Simulation summary

Ga₄O₇Sn (space group No. 31); Boltzmann equation in the hybrid HSE06; share of the lattice thermal conductivity that is tunnelling between modes at 300 K by the Boltzmann equation in HSE06 7.06 %; ratio of the best direction's lattice thermal conductivity to the worst's at 300 K by the Boltzmann equation in HSE06 1.17; lattice thermal conductivity in HSE06 at 300 K in the worst direction 3.79 W/(m K); mean width of the phonons, as a share of their frequency, at 300 K by the Boltzmann equation in HSE06 1.63 %; mean lattice thermal conductivity at 300 K by the Boltzmann equation in HSE06 4.18 W/(m K)